BaSrHfNbO6 (space group F-43m); r²SCAN; cell volume V (Z = 4) 554.7 Å³; volume per atom 13.87 Å³